{"compound": "TcIrSi2", "space_group": "Fm-3m", "method": "r2SCAN", "electrical resistivity due to phonon scattering at 300 K in the direction of highest conductivity, calculated with r²SCAN [micro-ohm cm]": 5.70, "r2SCAN electrical resistivity anisotropy ratio (max/min)": 1, "ρph(77 K) from Ziman's formula with r2SCAN [micro-ohm cm]": 0.74, "temperature coefficient of the phonon-limited resistivity at 300 K in r2SCAN [% per K]": 0.385, "Drude relaxation time at 300 K [fs]": 27.7, "r2SCAN plasma frequency [eV]": 5.56}
{"compound": "Lu3As2Te", "space_group": "P6_3/mmc", "method": "r2SCAN", "electrical resistivity due to phonon scattering at 300 K in the direction of highest conductivity, calculated with r²SCAN [micro-ohm cm]": 14.30, "r2SCAN electrical resistivity anisotropy ratio (max/min)": 23.64, "ρph(77 K) from Ziman's formula with r2SCAN [micro-ohm cm]": 3.75, "temperature coefficient of the phonon-limited resistivity at 300 K in r2SCAN [% per K]": 0.353, "Drude mean free time of electrons at 300 K from the r2SCAN functional [fs]": 22.4, "r2SCAN plasma frequency [eV]": 3.23}
{"compound": "Mg2NiPdSb2", "space_group": "R3m", "method": "r2SCAN", "electrical resistivity due to phonon scattering at 300 K in the direction of highest conductivity, calculated with r²SCAN [micro-ohm cm]": 10.64, "r2SCAN electrical resistivity anisotropy ratio (max/min)": 1.21, "ρph(77 K) from Ziman's formula with r2SCAN [micro-ohm cm]": 1.84, "temperature coefficient of the phonon-limited resistivity at 300 K in r2SCAN [% per K]": 0.36, "Drude mean free time of electrons at 300 K from the r2SCAN functional [fs]": 13.6, "r2SCAN plasma frequency [eV]": 5.63}
{"compound": "Sr2PtH4", "space_group": "I4/mmm", "method": "r2SCAN", "electrical resistivity due to phonon scattering at 300 K in the direction of highest conductivity, calculated with r²SCAN [micro-ohm cm]": 30.83, "r2SCAN electrical resistivity anisotropy ratio (max/min)": 1.89, "ρph(77 K) from Ziman's formula with r2SCAN [micro-ohm cm]": 4.62, "temperature coefficient of the phonon-limited resistivity at 300 K in r2SCAN [% per K]": 0.471, "Drude mean free time of electrons at 300 K from the r2SCAN functional [fs]": 24.1, "r2SCAN plasma frequency [eV]": 2.36}
{"compound": "LiMg2Ga", "space_group": "Fm-3m", "method": "r2SCAN", "electrical resistivity due to phonon scattering at 300 K in the direction of highest conductivity, calculated with r²SCAN [micro-ohm cm]": 26.29, "r2SCAN electrical resistivity anisotropy ratio (max/min)": 1, "ρph(77 K) from Ziman's resistivity formula [micro-ohm cm]": 4.29, "temperature coefficient of the phonon-limited resistivity at 300 K in r2SCAN [% per K]": 0.36, "Drude mean free time of electrons at 300 K from the r2SCAN functional [fs]": 13.1, "r2SCAN plasma frequency [eV]": 3.77}
{"compound": "MoTc2Al", "space_group": "Fm-3m", "method": "r2SCAN", "electrical resistivity due to phonon scattering at 300 K in the direction of highest conductivity, calculated with r²SCAN [micro-ohm cm]": 18.02, "r2SCAN electrical resistivity anisotropy ratio (max/min)": 1, "ρph(77 K) from Ziman's formula with r2SCAN [micro-ohm cm]": 2.18, "temperature coefficient of the phonon-limited resistivity at 300 K in r2SCAN [% per K]": 0.38, "Drude mean free time of electrons at 300 K from the r2SCAN functional [fs]": 11.0, "r2SCAN plasma frequency [eV]": 4.98}
{"compound": "BaZnIn3", "space_group": "I4mm", "method": "r2SCAN", "electrical resistivity due to phonon scattering at 300 K in the direction of highest conductivity, calculated with r²SCAN [micro-ohm cm]": 16.89, "r2SCAN electrical resistivity anisotropy ratio (max/min)": 1.79, "ρph(77 K) from Ziman's formula with r2SCAN [micro-ohm cm]": 4.16, "temperature coefficient of the phonon-limited resistivity at 300 K in r2SCAN [% per K]": 0.344, "Drude mean free time of electrons at 300 K from the r2SCAN functional [fs]": 9.7, "r2SCAN plasma frequency [eV]": 5.04}
{"compound": "Ti2ZnC", "space_group": "R-3m", "method": "r2SCAN", "electrical resistivity due to phonon scattering at 300 K in the direction of highest conductivity, calculated with r²SCAN [micro-ohm cm]": 29.57, "r2SCAN electrical resistivity anisotropy ratio (max/min)": 2.03, "ρph(77 K) from Ziman's formula with r2SCAN [micro-ohm cm]": 5.33, "temperature coefficient of the phonon-limited resistivity at 300 K in r2SCAN [% per K]": 0.391, "Drude mean free time of electrons at 300 K from the r2SCAN functional [fs]": 10.3, "r2SCAN plasma frequency [eV]": 3.66}
{"compound": "YCo2B2", "space_group": "I4/mmm", "method": "r2SCAN", "electrical resistivity due to phonon scattering at 300 K in the direction of highest conductivity, calculated with r²SCAN [micro-ohm cm]": 9.57, "r2SCAN electrical resistivity anisotropy ratio (max/min)": 1.55, "ρph(77 K) from Ziman's formula with r2SCAN [micro-ohm cm]": 1.11, "temperature coefficient of the phonon-limited resistivity at 300 K in r2SCAN [% per K]": 0.44, "Drude relaxation time at 300 K [fs]": 20.8, "r2SCAN plasma frequency [eV]": 4.34}
{"compound": "NaRhH3", "space_group": "Pm-3m", "method": "r2SCAN", "electrical resistivity due to phonon scattering at 300 K in the direction of highest conductivity, calculated with r²SCAN [micro-ohm cm]": 1.19, "r2SCAN electrical resistivity anisotropy ratio (max/min)": 1, "ρph(77 K) from Ziman's formula with r2SCAN [micro-ohm cm]": 0.06, "temperature coefficient of the phonon-limited resistivity at 300 K in r2SCAN [% per K]": 0.816, "Drude mean free time of electrons at 300 K from the r2SCAN functional [fs]": 103.3, "r2SCAN plasma frequency [eV]": 6.31}
{"compound": "MgNi2Si", "space_group": "Fm-3m", "method": "r2SCAN", "electrical resistivity due to phonon scattering at 300 K in the direction of highest conductivity, calculated with r²SCAN [micro-ohm cm]": 9.64, "r2SCAN electrical resistivity anisotropy ratio (max/min)": 1, "ρph(77 K) from Ziman's formula with r2SCAN [micro-ohm cm]": 1.60, "temperature coefficient of the phonon-limited resistivity at 300 K in r2SCAN [% per K]": 0.362, "Drude mean free time of electrons at 300 K from the r2SCAN functional [fs]": 10.9, "r2SCAN plasma frequency [eV]": 6.81}
{"compound": "Sc2Mg3Cd3", "space_group": "R3m", "method": "r2SCAN", "electrical resistivity due to phonon scattering at 300 K in the direction of highest conductivity, calculated with r²SCAN [micro-ohm cm]": 12.97, "r2SCAN electrical resistivity anisotropy ratio (max/min)": 1.1, "ρph(77 K) from Ziman's formula with r2SCAN [micro-ohm cm]": 2.29, "temperature coefficient of the phonon-limited resistivity at 300 K in r2SCAN [% per K]": 0.358, "Drude mean free time of electrons at 300 K from the r2SCAN functional [fs]": 18.3, "r2SCAN plasma frequency [eV]": 4.48}
{"compound": "Ti2TcB4", "space_group": "Imm2", "method": "r2SCAN", "electrical resistivity due to phonon scattering at 300 K in the direction of highest conductivity, calculated with r²SCAN [micro-ohm cm]": 25.23, "r2SCAN electrical resistivity anisotropy ratio (max/min)": 1.31, "ρph(77 K) from Ziman's formula with r2SCAN [micro-ohm cm]": 2.98, "temperature coefficient of the phonon-limited resistivity at 300 K in r2SCAN [% per K]": 0.428, "Drude relaxation time at 300 K [fs]": 10.6, "r2SCAN plasma frequency [eV]": 3.98}
{"compound": "Th3RuAl3Si2", "space_group": "P-62m", "method": "r2SCAN", "electrical resistivity due to phonon scattering at 300 K in the direction of highest conductivity, calculated with r²SCAN [micro-ohm cm]": 51.26, "r2SCAN electrical resistivity anisotropy ratio (max/min)": 1.38, "ρph(77 K) from Ziman's formula with r2SCAN [micro-ohm cm]": 9.65, "temperature coefficient of the phonon-limited resistivity at 300 K [% per K]": 0.37, "Drude mean free time of electrons at 300 K from the r2SCAN functional [fs]": 8.4, "r2SCAN plasma frequency [eV]": 3.05}
{"compound": "La3TlN", "space_group": "Pm-3m", "method": "r2SCAN", "electrical resistivity due to phonon scattering at 300 K in the direction of highest conductivity, calculated with r²SCAN [micro-ohm cm]": 42.00, "r2SCAN electrical resistivity anisotropy ratio (max/min)": 1, "ρph(77 K) from Ziman's formula with r2SCAN [micro-ohm cm]": 7.27, "temperature coefficient of the phonon-limited resistivity at 300 K in r2SCAN [% per K]": 0.365, "Drude mean free time of electrons at 300 K from the r2SCAN functional [fs]": 12.3, "r2SCAN plasma frequency [eV]": 3.08}